First-principles data

DFT (r2SCAN) gives InAl2As3 (space group P3m1) a cell volume V of 147.8 Å³ and a number of atoms in the cell of 6. r2SCAN+rVV10 gives GeTe5Zn4 (space group #156) a cell volume V of 280.6 Å³ and a number of formula units Z of 1. mBEEF predicts that CGeTa2 (space group #160) has a unit cell volume (hexagonal axes, 12 atoms) of 164.7 Å³. DFT (PBEsol) predicts that O8SiSn3 (space group #5) has a unit-cell volume of 308.7 Å³ and a number of formula units Z of 2. DFT (PBEsol) gives Ga5Sb3Te3 (space group #25) a cell volume V (11 atoms) of 328.0 Å³. MACE-MPA-0 (machine-learned potential) predicts that LaP (space group #221) has a cell volume V of 48.54 Å³, a number of formula units Z of 1 and a volume per atom of 24.27 Å³. MACE-MPA-0 (machine-learned potential) predicts that Mo2S8SnTi (space group #12) has a unit cell volume (Z = 2) of 495.1 Å³ and a volume per atom of 20.63 Å³. PET-OMat-S (machine-learned potential) predicts that hcp La (space group P63/mmc) has a unit cell volume of 75.28 Å³, a number of atoms in the cell of 2 and a volume per atom of 37.64 Å³. hybrid DFT (HSE06) predicts that hexagonal diamond Si has a cell volume V of 80.44 Å³ and a number of atoms in the cell of 4. PBEsol+D3(BJ) gives As4MgSn2Zn (space group #82) a volume of the conventional unit cell (16 atoms) of 416.1 Å³ and a volume per atom of 26.00 Å³. DFT (r2SCAN) gives Ag2HgS3SeSi (space group #8) a cell volume (16 atoms) of 370.2 Å³. DFT (r2SCAN) predicts that Co4ScSi4Zr (space group #123) has a unit cell volume (10 atoms) of 133.3 Å³. EAM (force field) gives AgAl2Cu2 (space group #166) a unit cell volume (hexagonal axes) of 224.7 Å³ and a number of formula units Z of 3. DFT (r2SCAN) predicts that Ba4OZn2 (space group #123) has a volume of the unit cell (Z = 3) of 699.1 Å³. DFT (r2SCAN) predicts that GeIn2Te (space group #122) has a unit cell volume of 523.5 Å³ and a number of atoms in the cell of 16. MACE-MPA-0 (machine-learned potential) gives Cu4P2Sc (space group #166) a unit cell volume (hexagonal axes, Z = 3) of 290.9 Å³. DFT (r2SCAN) predicts that FeIr4La2Sn3 (space group #115) has a volume of the unit cell (Z = 1) of 210.8 Å³. MACE-MPA-0 (machine-learned potential) gives BaCdSn (space group #63) a unit cell volume (Z = 4) of 419.1 Å³ and a volume per atom of 34.93 Å³. r2SCAN+rVV10 predicts that CuMo3Se4 (space group P-1) has a volume of the unit cell of 307.7 Å³, a number of formula units Z of 2 and a volume per atom of 19.23 Å³. PET-OMat-S (machine-learned potential) predicts that FeLaO4Sr (space group #63) has a unit cell volume of 391.6 Å³ and a number of formula units Z of 4. r2SCAN+rVV10 predicts that RbTlBr2 (space group P4/mmm) has a unit cell volume (Z = 1) of 128.3 Å³. DFT (r2SCAN) predicts that Th3Pt3Sb4 (space group I-43d) has a volume of the unit cell of 980.0 Å³, a number of formula units Z of 4 and a volume per atom of 24.50 Å³. rigid-ion Morse (force field) gives GeMg2O4 (space group #122) a unit cell volume of 345.9 Å³, a number of atoms in the cell of 28 and a volume per atom of 12.36 Å³. DFT (r2SCAN) gives Ca2Ni3P4Pt (space group #115) a cell volume of 149.5 Å³, a number of formula units Z of 1 and a volume per atom of 14.95 Å³. DFT (r2SCAN) predicts that Al9BaCo2 (space group #191) has a volume of the conventional unit cell of 212.4 Å³, a number of atoms in the cell of 12 and a volume per atom of 17.70 Å³. DFT (PBEsol) predicts that YAgCuIn (space group F-43m) has a cell volume (16 atoms) of 304.0 Å³. r2SCAN+rVV10 predicts that scheelite-type BaMoO4 has a conventional cell volume (Z = 4) of 394.9 Å³. r2SCAN+rVV10 predicts that C4H5CdN2O4P (space group P21/c) has a conventional cell volume (Z = 4) of 722.8 Å³ and a volume per atom of 10.63 Å³. r2SCAN+rVV10 predicts that Ac2CaTe7 (space group #59) has a cell volume (20 atoms) of 677.6 Å³. r2SCAN+rVV10 predicts that C14H19ClO (space group #11) has a cell volume (70 atoms) of 613.2 Å³. revPBE+D3(BJ) gives CdHgMg2Te4 (space group #8) a unit cell volume (16 atoms) of 533.0 Å³. PET-OMAD-S (machine-learned potential) predicts that Ga2BP3 (space group I-4m2) has a cell volume of 202.7 Å³ and a number of formula units Z of 2.